First-principles data

1. LiCo2CrO4 (space group P-1): r2SCAN+U volume of the unit cell 147.7 Å³, number of formula units Z 2
2. SiSnTe (space group P4/nmm): r2SCAN+rVV10 volume of the unit cell 150.1 Å³, number of atoms in the cell 6
3. GaO6Sc3 (space group P-3m1): DFT (r2SCAN) volume of the unit cell (Z = 1) 119.1 Å³
4. Bi2CuZr6 (space group P-62m): DFT (r2SCAN) volume of the unit cell 202.0 Å³, number of atoms in the cell 9, volume per atom 22.45 Å³
5. Ge5S4Se (space group C2/m): DFT (r2SCAN) volume of the unit cell 404.6 Å³, number of atoms in the cell 20
6. GeSmTi (space group I4/mmm): DFT (r2SCAN) volume of the unit cell (12 atoms) 264.7 Å³
7. DyMg3 (space group Fm-3m): DFT (r2SCAN) volume of the unit cell 387.5 Å³, number of formula units Z 4
8. YHg2 (space group P6/mmm): r2SCAN-L volume of the unit cell (3 atoms) 72.77 Å³